- Mn3Ta3C in P4/mmm, No. 123: r²SCAN density 11.58 g/cm3, E_compound − E_competing phases 179 meV atom⁻¹, cohesion energy 6.04 eV per atom, D(E_F) 0.55 per eV per atom
- IrCaP in I4_1md, No. 109: r²SCAN density 7.62 g/cm3, E_compound − E_competing phases 62 meV atom⁻¹, cohesion energy 5.27 eV per atom, D(E_F) 0.45 per eV per atom
- Y8AlSi2O20As in P1, No. 1: r²SCAN density 4.50 g/cm3, E_compound − E_competing phases 29 meV atom⁻¹, cohesion energy 6.76 eV per atom
- ordered AlSb0.5As0.5 in P-4m2, No. 115: r2SCAN+rVV10 density 4.03 g/cm3, E_compound − E_competing phases 37 meV atom⁻¹, cohesion energy 3.72 eV per atom
- MoRuPdO6 in P1, No. 1: r²SCAN density 6.42 g/cm3, E_compound − E_competing phases 69 meV atom⁻¹, cohesion energy 5.05 eV per atom, D(E_F) 0.20 per eV per atom
- FeB2 in Pnma: r²SCAN density 6.07 g/cm3, E_compound − E_competing phases 40 meV atom⁻¹, cohesion energy 5.80 eV per atom
- a-Ga-Mg-Zn-In-O (cation ratio Ga:Mg:Zn:In = 66:19:10:5): r2SCAN+rVV10 (remark: a learned potential made the glass) density 5.062 g/cm3, Young's modulus of elasticity 115.642 GPa, avg. CN of cations 4.660, mean nearest-neighbour bond distance 1.945 Å, ΔE_f -2.108 eV per atom
- Pd6Eu2Si in R-3m, No. 166: r²SCAN density 9.87 g/cm3, E_compound − E_competing phases -32 meV atom⁻¹, cohesion energy 4.53 eV per atom, D(E_F) 0.97 per eV per atom
- alpha-tetraphosphorus tetrasulfide: r2SCAN+rVV10 density 2.26 g/cm3, E_compound − E_competing phases 24 meV atom⁻¹, cohesion energy 3.47 eV per atom; vs experiment: density = 2.22 g/cm³ (α)
- amorphous Sn50Zn34Al16 oxide: r2SCAN+rVV10 (remark: a learned potential made the glass) density 5.91 g/cm3
- HfV3O9 in Cc: r2SCAN+U density 4.44 g/cm3, E_compound − E_competing phases 48 meV atom⁻¹
- amorphous Si62Al26Y12 oxynitride with 5% N: a learned potential density 2.763 g/cm3, atomic density 72.856 atoms/nm³, cation coordination number (average) 4.348